| Compound | Symmetry | Functional | Remark | Result |
|---|---|---|---|---|
| Ga2Ge7 | P-3m1 | r2SCAN | - | volume of the unit cell 405.5 Å³; number of formula units Z 2; volume per atom 22.53 Å³ |
| Sc2CrB6 | Pbam | r2SCAN | - | volume of the unit cell 335.5 Å³; number of formula units Z 4 |
| LaPtPb2Si | I4mm | HSE06 | - | volume of the unit cell 245.0 Å³; number of formula units Z 2 |
| ScSbSTe2 | Pm | PBEsol | - | volume of the unit cell 281.4 Å³; number of atoms in the cell 10 |
| SrMn2As2 | P-3m1 | LDA | not the ground state | volume of the unit cell 93.30 Å³; number of atoms in the cell 5 |
| TiNbO4 | P-421m | MACE-MPA-0 (machine-learned potential) | - | volume of the unit cell (12 atoms) 138.3 Å³ |
| Nb2Ta2VAl | C2/m | PBEsol | - | volume of the unit cell 201.6 Å³; number of atoms in the cell 12 |
| SrNiHf2O6 | P21/m | r2SCAN+U | - | volume of the unit cell (80 atoms) 1035 Å³ |
| Mg2CdTe3 | Cmc21 | optB88-vdW | - | volume of the unit cell (Z = 4) 829.8 Å³ |
| RbKNaSb | F-43m | r2SCAN | - | volume of the unit cell (16 atoms) 551.6 Å³; volume per atom 34.47 Å³ |
| Y5TeS4 | C2/m | r2SCAN | - | volume of the unit cell 453.4 Å³; number of formula units Z 2 |
| K2Fe2VO5(PO4) | C2/m | r2SCAN+U | - | volume of the unit cell (Z = 4) 878.4 Å³ |
| ordered ZrTaSi0.5Ge0.5 | Cmcm | PBEsol | doubtful: it relaxed to a cell whose proportions differ from the given one's by over 8% | volume of the unit cell 431.4 Å³; number of atoms in the cell 24; volume per atom 17.97 Å³ |
| HgPb2Sn | Cm | PET-OMAD-S (machine-learned potential) | doubtful | volume of the unit cell 219.8 Å³; number of atoms in the cell 8 |
| SrAuZn3 | I4mm | r2SCAN | - | volume of the unit cell 206.2 Å³; number of atoms in the cell 10 |
| Sc2HfTiIr4 | I4/mmm | r2SCAN | - | volume of the unit cell 262.6 Å³; number of formula units Z 2 |